Computed values

According to r²SCAN, PTe2O7 (Pca21) has a total spin moment per formula unit of 0.00 μB.